Formula  Symmetry  Case  Method  Remark  E_f [eV atom⁻¹]  expt.
ZrHfTi2N4  C2/m  -  MACE-MPA-0 (machine-learned potential)  -  -1.74  -
Cu5K2Te5  Cmcm, orthorhombic  -  DFT-r2SCAN  -  -0.44  -
Ga4CuPt2  P4/mmm, tetragonal  -  DFT-r2SCAN  -  -0.46  -
AuKTe  P63/mmc, hexagonal  -  DFT-r2SCAN  -  -0.78  -
Al3CoO6  R-3, rhombohedral  -  r2SCAN+U  -  -2.83  -
ordered Sc0.5Ga0.5N  R-3m, rhombohedral  -  vdW-DF-cx  doubtful: it includes the strain energy of another functional's geometry  -1.34  -
CdRh  Pm-3m, cubic  -  DFT-r2SCAN  -  -0.11  -
AlSc2N3  I4/mmm, tetragonal  -  SevenNet-l3i5+D3(BJ) (machine-learned potential)  -  -1.76  -
tetragonal HgO  -  -  rev-vdW-DF2  -  -0.24  HgO (red, orthorhombic, Pnma): formation enthalpy -91 kJ/mol
epsilon-TiH2  I4/mmm, tetragonal  -  DFT-PBEsol  -  -0.59  formation enthalpy -144.3 kJ/mol (298.15 K)
PdLiNaP2  Cmcm, orthorhombic  -  r2SCAN+rVV10  -  -0.57  -
HfNI  R-3m  -  HSE06+D3  -  -1.59  -
HfCs2Se3  Cmcm, orthorhombic  -  DFT-r2SCAN  -  -1.62  -
Al2BaTeBr6  P1, triclinic  -  r2SCAN+rVV10  -  -1.50  -
GaHgAgTe3  C2221, orthorhombic  -  HSE06+D3  -  -0.27  -
beta-PbLi  -  -  PET-OMAD-S (machine-learned potential)  -  -0.30  formation enthalpy -61.2 kJ/mol (β-brass type, 298 K)
RbCdAs3O6  P3  -  DFT-r2SCAN  -  -1.36  -
B2SeS2  R32, rhombohedral  -  r2SCAN+rVV10  -  -0.34  -
Li2Pt2H3  Pmmm  -  DFT-PBEsol  -  -0.46  -
MnCrLaGe2  P42/mmc, tetragonal  -  DFT-PBE  -  -0.43  -
CuSi2BN4  I-42m, tetragonal  -  DFT-r2SCAN  -  -0.86  -
Mg2SiO4  Fd-3m  -  DFT-PBEsol  -  -2.88  formation enthalpy -3.1585 eV/atom (γ (spinel), 298 K, assessed from calorimetry and phase equilibria)
Ir2Ba  Fd-3m, cubic  -  DFT-PBE  -  -0.06  -
MgBe2H6  Cm  -  r2SCANh  -  -0.07  -
MnNiRuSi  F-43m  -  DFT-r2SCAN  -  -0.47  -
TcCu2O4Cl3  C2, monoclinic  -  DFT-r2SCAN  -  -1.00  -
NiNaP  P4/nmm, tetragonal  -  r2SCAN+rVV10  -  -0.51  -
gersdorffite-P213 (NiAsS)  -  nonmagnetic calculation  DFT-r2SCAN  -  -0.38  -
VO2F  Pc  -  DFT-PBEsol  -  -2.47  -
InTlTe2  P42/mmc, tetragonal  -  DFT-PBE  -  -0.31  -
ZrCl  R-3m, rhombohedral  -  r2SCAN+D4  -  -1.58  formation enthalpy -63 kcal/mol (single crystal, 298.15 K)
LuCsI2Cl2  C2/c, monoclinic  -  r2SCAN+rVV10  -  -2.08  -